Computed values

- Li2USnSe4 (P2/m): DFT (r2SCAN) unsigned on-site spin magnetic moment (U, w/ SOC) 1.90 μ_B, total spin mag. moment incl. SO coupling 1.91 μB per formula unit
- Ir2NiSr3O9 (P-3m1): r²SCAN+U unsigned on-site spin magnetic moment (Ni, w/ SOC) 1.71 μ_B, unsigned on-site spin magnetic moment (Ir, w/ SOC) 0.78 μ_B, unsigned on-site spin magnetic moment (O, w/ SOC) 0.16 μ_B, total spin mag. moment incl. SO coupling 5.61 μB per formula unit
- NpSc2O6 (P42/mnm): DFT (r2SCAN) unsigned on-site spin magnetic moment (Np, w/ SOC) 0.95 μ_B
- Mn3VTa2 (P63/mmc): DFT (r2SCAN) unsigned on-site spin magnetic moment (V, w/ SOC) 1.09 μ_B, unsigned on-site spin magnetic moment (Mn, w/ SOC) 2.41 μ_B
- UP2S7 (Fddd): r²SCAN+rVV10 unsigned on-site spin magnetic moment (U, w/ SOC) 1.79 μ_B, total spin mag. moment incl. SO coupling 1.90 μB per formula unit
- PuPbLi2Cl8 (P-1): r²SCAN+U unsigned on-site spin magnetic moment (Pu, w/ SOC) 3.67 μ_B, total spin mag. moment incl. SO coupling 3.85 μB per formula unit
- Pd2HfF8 (C2/m): DFT (r2SCAN) unsigned on-site spin magnetic moment (Pd, w/ SOC) 1.38 μ_B
- Li4Pu3HfS8 (R-3m): DFT (r2SCAN) unsigned on-site spin magnetic moment (Pu, w/ SOC) 4.64 μ_B, total spin mag. moment incl. SO coupling 15.53 μB per formula unit
- Ba2MnPuSe5 (Cmc21): r²SCAN+rVV10 unsigned on-site spin magnetic moment (Mn, w/ SOC) 4.11 μ_B, unsigned on-site spin magnetic moment (Pu, w/ SOC) 4.18 μ_B, total spin mag. moment incl. SO coupling 8.86 μB per formula unit
- PuLiNa2Br6 (R3): r²SCAN+U unsigned on-site spin magnetic moment (Pu, w/ SOC) 4.64 μ_B, total spin mag. moment incl. SO coupling 4.86 μB per formula unit
- MnCuBi2S5 (Cmc21): DFT (r2SCAN) unsigned on-site spin magnetic moment (Mn, w/ SOC) 3.85 μ_B, total spin mag. moment incl. SO coupling 3.98 μB per formula unit
- AuMnAsO (P4/nmm): DFT (r2SCAN) unsigned on-site spin magnetic moment (Mn, w/ SOC) 3.71 μ_B, unsigned on-site spin magnetic moment (As, w/ SOC) 0.14 μ_B
- Mn2GdRaO5 (P4/mmm): r²SCAN+U unsigned on-site spin magnetic moment (Gd, w/ SOC) 6.87 μ_B, unsigned on-site spin magnetic moment (Mn, w/ SOC) 3.71 μ_B, total spin mag. moment incl. SO coupling 6.96 μB per formula unit
- Ir2Ti3Ge3 (P-62m): DFT (r2SCAN) unsigned on-site spin magnetic moment (Ti, w/ SOC) 0.30 μ_B, total spin mag. moment incl. SO coupling 0.39 μB per formula unit
- Ir4CrV3 (Cmmm): DFT (r2SCAN) unsigned on-site spin magnetic moment (Cr, w/ SOC) 2.24 μ_B, total spin mag. moment incl. SO coupling 0.04 μB per formula unit
- UCaNa2F8 (I-4m2): r²SCAN+U unsigned on-site spin magnetic moment (U, w/ SOC) 1.61 μ_B, total spin mag. moment incl. SO coupling 1.90 μB per formula unit
- GaMnTaC (P-3m1): DFT (r2SCAN) unsigned on-site spin magnetic moment (Mn, w/ SOC) 2.41 μ_B, total spin mag. moment incl. SO coupling 2.37 μB per formula unit
- Pt12Mn3Mg (P4/mmm): DFT (r2SCAN) unsigned on-site spin magnetic moment (Mn, w/ SOC) 4.05 μ_B, total spin mag. moment incl. SO coupling 13.19 μB per formula unit
- OsCr5 (P4/mmm): DFT (r2SCAN) unsigned on-site spin magnetic moment (Os, w/ SOC) 0.37 μ_B, total spin mag. moment incl. SO coupling 1.73 μB per formula unit
- NpU2Rb3O9 (P-3m1): DFT (r2SCAN) unsigned on-site spin magnetic moment (U, w/ SOC) 0.83 μ_B, unsigned on-site spin magnetic moment (Np, w/ SOC) 1.68 μ_B
- InCmBr6 (C2): r²SCAN+rVV10 magnitude of the Cm spin magnetic moment with spin-orbit coupling 6.58 μ_B, total spin mag. moment incl. SO coupling 6.84 μB per formula unit
- AuFeNaI5 (C2/c): r²SCAN+U+rVV10 unsigned on-site spin magnetic moment (Fe, w/ SOC) 3.78 μ_B
- VNpSrO6 (P312): r²SCAN+U unsigned on-site spin magnetic moment (Np, w/ SOC) 1.10 μ_B, unsigned on-site spin magnetic moment (V, w/ SOC) 0.75 μ_B, total spin mag. moment incl. SO coupling 1.93 μB per formula unit
- CsCmTe4 (P4/nbm): r²SCAN+rVV10 magnitude of the Cm spin magnetic moment with spin-orbit coupling 6.74 μ_B